Calculations on Sr4Hf3O10 (strontium hafnium oxide) (space group I4/mmm, tetragonal) (pressure: 15 GPa) with rSCAN yield a hole effective mass m_h* harmonically averaged over directions of 1.319 mₑ.
With DFT-r2SCAN, we obtain for Al4PAs3 (space group Pm, monoclinic) a hole effective mass m_h* harmonically averaged over directions of 0.355 mₑ, a G_VRH of 45.56 GPa, a VRH Young's modulus of 114.8 GPa, a polycrystalline Poisson's ratio ν (Hill average) of 0.260 and a Vickers hardness (empirical model) of 6.879 GPa.
With DFT (LDA), we obtain for Mg3BN3 (space group P4/mmm, tetragonal) (remark: doubtful: the gap is so narrow that the bands may be inverted) a hole effective mass m_h* harmonically averaged over directions of 0.989 mₑ.
With rev-vdW-DF2, we obtain for CaB2F8 (space group P-3m1) (remark: doubtful) a hole effective mass m_h* harmonically averaged over directions of 6.862 mₑ.
With DFT-PBEsol, we obtain for Pb2MgS3 (space group I4/mmm) (on the lattice of Pb2CdS3) a hole effective mass m_h* harmonically averaged over directions of 0.231 mₑ.
Calculations on Se2S (space group P1) (-1.2% biaxial strain in the (001) plane) with r2SCAN+D3(BJ) (remark: doubtful) yield a hole effective mass m_h* harmonically averaged over directions of 1.401 mₑ.
With WC, we obtain for AuIrS2 (gold iridium sulfide) (space group R-3m, rhombohedral) a hole effective mass m_h* harmonically averaged over directions of 0.600 mₑ.
Calculations on Sc2S2Te (space group Immm, orthorhombic) with EV93 yield a hole effective mass m_h* harmonically averaged over directions of 0.303 mₑ.